DFT results

Ti2ZnN in P63/mmc by DFT-r2SCAN => heat of formation -1.14 eV per atom